Computed values

## (NH4)2S2O5 in Pnma
r2SCAN+rVV10 results
splitting of the top two valence bands: 0.00 eV

## SrCuInTe3 in P21/m
r2SCAN+rVV10 results
splitting of the top two valence bands: 0.43 eV

## Ga2BaSe4 in No. 66
r2SCAN+rVV10 results
splitting of the top two valence bands: 0.00 eV

## Tl2TiBr2F4 in I4/mmm
DFT-r2SCAN results
splitting of the top two valence bands: 0.00 eV

## C12H12F6N4Si in No. 2
r2SCAN+rVV10 results
splitting of the top two valence bands: 0.20 eV

## C4H12B10O4 in P-1
r2SCAN+rVV10 results
splitting of the top two valence bands: 0.07 eV

## GaAgRb2F6 in No. 225
DFT-r2SCAN results
splitting of the top two valence bands: 0.00 eV

## Ta2Th2O9 in No. 20
DFT-r2SCAN results
splitting of the top two valence bands: 0.02 eV